tetragonal lead(II) titanate (PbTiO3), at 10 GPa by DFT-PBEsol -> lowest ω_opt(Γ) (< 0 if imaginary) 40.84 cm^-1, average linear thermal expansion coefficient at room temperature 2.436 ppm/°C, average Grüneisen parameter at room temperature 0.481, Cp at room temperature 100.60 J/(mol K), entropy at 298.15 K 122.00 J/(mol K); vs observed: PbTiO3 (macedonite, P4mm) at ambient pressure: heat capacity = 104.4 J/(mol K) (298.15 K), standard entropy = 111.9 J/(mol K) (298.15 K); PbTiO3 (perovskite, P4mm) at ambient pressure: linear thermal expansion coefficient = -6 10⁻⁶/K (ceramic)
HgK2O2 (space group I4/mmm, No. 139) by DFT-PBEsol -> lowest ω_opt(Γ) (< 0 if imaginary) 80.73 cm^-1, average linear thermal expansion coefficient at room temperature 27.92 ppm/°C, linear thermal expansivity normal to the c-axis at room temperature 37.56 ppm/°C, linear expansion coefficient α∥c at room temperature 8.632 ppm/°C, average Grüneisen parameter at room temperature 1.425, Cp at room temperature 115.80 J/(mol K)
LiHF2 (space group R-3m) by PET-OMAD-S (machine-learned potential) -> lowest ω_opt(Γ) (< 0 if imaginary) 159.5 cm^-1, average linear thermal expansion coefficient at room temperature 37.49 ppm/°C, linear thermal expansivity normal to the c-axis at room temperature 49.97 ppm/°C, linear expansion coefficient α∥c at room temperature 12.53 ppm/°C, average Grüneisen parameter at room temperature 1.559, Cp at room temperature 68.12 J/(mol K); vs observed: heat capacity = 16.77 cal/(mol K) (298 K)
CdHgSe2 (space group R3m, No. 160) by DFT-PBEsol -> lowest ω_opt(Γ) (< 0 if imaginary) 25.31 cm^-1, average linear thermal expansion coefficient at room temperature 3.716 ppm/°C, average Grüneisen parameter at room temperature 0.412, Cp at room temperature 96.80 J/(mol K), entropy at 298.15 K 184.84 J/(mol K)
AuLi2Sn (space group F-43m, No. 216), at 4 GPa by DFT-PBEsol -> lowest ω_opt(Γ) (< 0 if imaginary) 132.8 cm^-1, average linear thermal expansion coefficient at room temperature 14.91 ppm/°C, average Grüneisen parameter at room temperature 1.617, Cp at room temperature 92.00 J/(mol K), entropy at 298.15 K 127.56 J/(mol K)
RhTe2 (space group Pa-3) by DFT-PBEsol -> lowest ω_opt(Γ) (< 0 if imaginary) 65.79 cm^-1, average linear thermal expansion coefficient at room temperature 8.505 ppm/°C, average Grüneisen parameter at room temperature 1.582, Cp at room temperature 74.22 J/(mol K), entropy at 298.15 K 114.27 J/(mol K)
CaCl2 (space group Fm-3m) by PET-OMAD-S (machine-learned potential) -> lowest ω_opt(Γ) (< 0 if imaginary) 158.1 cm^-1, average linear thermal expansion coefficient at room temperature 27.26 ppm/°C, average Grüneisen parameter at room temperature 2.123, Cp at room temperature 75.15 J/(mol K), entropy at 298.15 K 107.46 J/(mol K); vs observed: CaCl2 (Pnnm): linear thermal expansion coefficient = 22.3 10⁻⁶/K (300 to 463 K), heat capacity = 72.48 J/(mol K) (295.1 K, corrected for MgCl2 impurity), standard entropy = 104.6 J/(mol K)
ZrSi2-type hafnium disilicide (HfSi2) by DFT-PBEsol -> lowest ω_opt(Γ) (< 0 if imaginary) 114.8 cm^-1, average linear thermal expansion coefficient at room temperature 8.274 ppm/°C, average Grüneisen parameter at room temperature 1.492, Cp at room temperature 67.02 J/(mol K), entropy at 298.15 K 75.60 J/(mol K); vs observed: linear thermal expansion coefficient = 8.6 10⁻⁶/K (298 K), heat capacity = 66.53 J/(mol K) (298.15 K)